Calculated properties

Ru3CoAl4 (Fmmm) by PET-OMat-S (machine-learned potential) => cell volume (32 atoms) 420.2 Å³
orthorhombic terbium nickel silicide (TbNiSi3) (Cmmm, no. 65) by r²SCAN => cell volume (20 atoms) 325.6 Å³
cubic intermetallic Fe8Ru3Ir5 (Pm-3m, no. 221) by r²SCAN => cell volume (16 atoms) 212.3 Å³
trigonal NbSiC2 (P3m1, no. 156) by PET-OMat-S (machine-learned potential) => cell volume (Z = 2) 99.63 Å³
monoclinic ordered Cd0.5Mg0.5WO4 (P2, no. 3) by PET-MAD-S 1.6 (machine-learned potential) => cell volume 140.8 Å³, number of atoms in the cell 12
tetragonal SrCaCuO2I2 (P4nc, no. 104) by optB88-vdW => cell volume 1655 Å³, number of formula units Z 10
rhombohedral K2RuTe3O12 (R-3m, no. 166) by r²SCAN => cell volume (hexagonal axes, Z = 3) 772.2 Å³, volume per atom 14.30 Å³
orthorhombic SiS2 (Ibam) by HSE06+D3 => cell volume 312.8 Å³, number of formula units Z 4
B3 MgS by r²SCAN => cell volume (Z = 4) 180.7 Å³
Ti5C2N3 (I4/mmm) by GGA-PBE => cell volume 196.2 Å³, number of atoms in the cell 20
A15 Nb3Si by PET-OMat-S (machine-learned potential) => cell volume 134.8 Å³, number of atoms in the cell 8
Mo2TcSe4 (P-1) by r2SCAN+rVV10 => cell volume 299.2 Å³, number of atoms in the cell 14